## BiIn2SbTe6 (space group Pm), +1.5% biaxial strain in the (001) plane
r2SCAN+D3(BJ) results
lowest Γ-point phonon frequency excluding acoustic modes (imaginary reported as negative): 28.87 cm⁻¹

## V6NiPt (space group Pm-3)
PBEsol results
lowest Γ-point phonon frequency excluding acoustic modes (imaginary reported as negative): 121.8 cm⁻¹

## L10 FeNi, +1.5% biaxial strain in the (110) plane, other dimensions held
SevenNet-l3i5 (machine-learned potential) results
lowest Γ-point phonon frequency excluding acoustic modes (imaginary reported as negative): 161.6 cm⁻¹

## MnO6Pd2Pt (space group Cmmm), +1.5% biaxial strain in the (001) plane, other dimensions held
MACE-MPA-0 (machine-learned potential) results
lowest Γ-point phonon frequency excluding acoustic modes (imaginary reported as negative): 109.1 cm⁻¹

## CaF6LaNa (space group P3), -2% biaxial strain in the (0001) plane
PBEsol results
lowest Γ-point phonon frequency excluding acoustic modes (imaginary reported as negative): 96.33 cm⁻¹
orientationally averaged electronic relative permittivity ε_r,∞: 2.524
zero-frequency electronic refractive index (directional average): 1.589
optical birefringence (extraordinary minus ordinary): 0.028

## IrMgNiSc (space group F-43m)
SOGGA results
lowest Γ-point phonon frequency excluding acoustic modes (imaginary reported as negative): 144.7 cm⁻¹

## Fe2O6SbSc (space group R3), on the lattice of ScSbNi2O6
PBEsol results
lowest Γ-point phonon frequency excluding acoustic modes (imaginary reported as negative): 131.3 cm⁻¹

## In2GaAlP3Sb (space group Cm), +2% biaxial strain in the (001) plane
PET-OMAD-S (machine-learned potential) results
lowest Γ-point phonon frequency excluding acoustic modes (imaginary reported as negative): 58.07 cm⁻¹

## Co2MnPt9 (space group P4/mmm)
PET-OMat-S (machine-learned potential) results
lowest Γ-point phonon frequency excluding acoustic modes (imaginary reported as negative): 57.47 cm⁻¹

## AsCMgSc2 (space group P4/mmm)
SevenNet-0 (machine-learned potential) results
lowest Γ-point phonon frequency excluding acoustic modes (imaginary reported as negative): -98.51 cm⁻¹

## As2Cu2Ti (space group P-3m1)
HSE12s results
lowest Γ-point phonon frequency excluding acoustic modes (imaginary reported as negative): 107.3 cm⁻¹

## Cd5S4SnTe2 (space group P3m1), on the lattice of Cd5ZnS4Te2
PET-OMat-S (machine-learned potential) results
lowest Γ-point phonon frequency excluding acoustic modes (imaginary reported as negative): -29.53 cm⁻¹

## Al2B2GaP5 (space group R3m)
PET-OMat-S (machine-learned potential) results
lowest Γ-point phonon frequency excluding acoustic modes (imaginary reported as negative): 70.39 cm⁻¹

## Ba2GeO6Zr (space group Fm-3m)
PBEsol results
lowest Γ-point phonon frequency excluding acoustic modes (imaginary reported as negative): 126.3 cm⁻¹
directionally averaged lattice thermal conductivity κ_L at 300 K: 8.837 W/mK
isotopically pure lattice thermal conductivity κ_pure at 300 K, averaged over x, y and z: 8.951 W/mK

## Cu2Sb-type MnAlGe (space group P4/nmm), +1% uniaxial strain along [001]
PBEsol results
lowest Γ-point phonon frequency excluding acoustic modes (imaginary reported as negative): 125.1 cm⁻¹

## W2CoPt2Si4 (space group P3m1)
SevenNet-l3i5 (machine-learned potential) results
lowest Γ-point phonon frequency excluding acoustic modes (imaginary reported as negative): 55.74 cm⁻¹